Simulation summary

At the r2SCAN with the gap of HSE06, with independent particles level, triclinic TiSn₄O₁₀ (space group P-1) shows a thin-film extinction coefficient (k) at λ = 633 nm of 0.00 and an index of refraction of the film at 633 nm of 2.07.
At the r2SCAN with the gap of HSE06, with independent particles level, Sr3CaTi4O12 (space group C2) shows a thin-film extinction coefficient (k) at λ = 633 nm of 0.00 and an index of refraction of the film at 633 nm of 2.29.